{"compound": "Y4MgNi", "space_group": "C2/c", "method": "r²SCAN", "energy above the ground-state hull [meV atom⁻¹]": 86, "cohesive energy [eV/atom]": 3.90, "density of states at the Fermi level [per eV per atom]": 0.98, "unrenormalized Sommerfeld coefficient γ_0 [mJ/(mol K²)]": 13.92, "density ρ [g/cm^3]": 4.38}
{"compound": "Ca6Ga2Sb", "space_group": "Immm", "method": "r²SCAN", "energy above the ground-state hull [meV atom⁻¹]": 79, "cohesive energy [eV/atom]": 2.86, "density of states at the Fermi level [per eV per atom]": 0.46, "unrenormalized Sommerfeld coefficient γ_0 [mJ/(mol K²)]": 9.81, "density ρ [g/cm^3]": 3.00, "DFT+SOC formation energy [eV/atom]": -0.553}
{"compound": "PdRh2Te2", "space_group": "Ibam", "method": "r²SCAN", "energy above the ground-state hull [meV atom⁻¹]": 45, "cohesive energy [eV/atom]": 4.21, "density of states at the Fermi level [per eV per atom]": 0.29, "unrenormalized Sommerfeld coefficient γ_0 [mJ/(mol K²)]": 3.45, "density ρ [g/cm^3]": 10.08, "DFT+SOC formation energy [eV/atom]": -0.291}
{"compound": "FeRh6Pt", "space_group": "P4/mmm", "method": "r²SCAN", "energy above the ground-state hull [meV atom⁻¹]": 51, "cohesive energy [eV/atom]": 5.43, "density of states at the Fermi level [per eV per atom]": 1.20, "unrenormalized Sommerfeld coefficient γ_0 [mJ/(mol K²)]": 22.64, "density ρ [g/cm^3]": 13.07, "DFT+SOC formation energy [eV/atom]": -0.057}
{"compound": "SrAgAs", "space_group": "P-62m", "method": "r²SCAN", "energy above the ground-state hull [meV atom⁻¹]": 48, "cohesive energy [eV/atom]": 3.39, "density of states at the Fermi level [per eV per atom]": 0.005, "unrenormalized Sommerfeld coefficient γ_0 [mJ/(mol K²)]": 0.033, "density ρ [g/cm^3]": 6.28}
{"compound": "Ti8Sn2Sb", "space_group": "C2/m", "method": "r²SCAN", "energy above the ground-state hull [meV atom⁻¹]": 47, "cohesive energy [eV/atom]": 4.58, "density of states at the Fermi level [per eV per atom]": 0.56, "unrenormalized Sommerfeld coefficient γ_0 [mJ/(mol K²)]": 14.5, "density ρ [g/cm^3]": 6.12, "DFT+SOC formation energy [eV/atom]": -0.353}
{"compound": "CoRh2Al4", "space_group": "P4/mmm", "method": "r²SCAN", "energy above the ground-state hull [meV atom⁻¹]": 60, "cohesive energy [eV/atom]": 5.09, "density of states at the Fermi level [per eV per atom]": 0.37, "unrenormalized Sommerfeld coefficient γ_0 [mJ/(mol K²)]": 6.09, "density ρ [g/cm^3]": 6.23}
{"compound": "YZn2", "space_group": "Fd-3m", "method": "r²SCAN", "energy above the ground-state hull [meV atom⁻¹]": 72, "cohesive energy [eV/atom]": 2.74, "density of states at the Fermi level [per eV per atom]": 0.52, "unrenormalized Sommerfeld coefficient γ_0 [mJ/(mol K²)]": 3.66, "density ρ [g/cm^3]": 6.47}
{"compound": "CaMg3Rh2", "space_group": "P6/mmm", "method": "r²SCAN", "energy above the ground-state hull [meV atom⁻¹]": 49, "cohesive energy [eV/atom]": 3.38, "density of states at the Fermi level [per eV per atom]": 0.42, "unrenormalized Sommerfeld coefficient γ_0 [mJ/(mol K²)]": 5.94, "density ρ [g/cm^3]": 4.44}
{"compound": "Cu5Zn2", "space_group": "C2/c", "method": "r²SCAN", "energy above the ground-state hull [meV atom⁻¹]": 8, "cohesive energy [eV/atom]": 3.27, "density of states at the Fermi level [per eV per atom]": 0.24, "unrenormalized Sommerfeld coefficient γ_0 [mJ/(mol K²)]": 4.06, "density ρ [g/cm^3]": 8.88}
{"compound": "BaSrBiMgO6", "space_group": "F-43m", "method": "r²SCAN", "energy above the ground-state hull [meV atom⁻¹]": 94, "cohesive energy [eV/atom]": 4.64, "density of states at the Fermi level [per eV per atom]": 0.50, "unrenormalized Sommerfeld coefficient γ_0 [mJ/(mol K²)]": 11.7, "density ρ [g/cm^3]": 6.54, "DFT+SOC formation energy [eV/atom]": -2.108}
{"compound": "La7CoAu2", "space_group": "C2/c", "method": "r²SCAN", "energy above the ground-state hull [meV atom⁻¹]": 90, "cohesive energy [eV/atom]": 4.22, "density of states at the Fermi level [per eV per atom]": 1.00, "unrenormalized Sommerfeld coefficient γ_0 [mJ/(mol K²)]": 23.5, "density ρ [g/cm^3]": 8.13, "DFT+SOC formation energy [eV/atom]": -0.321}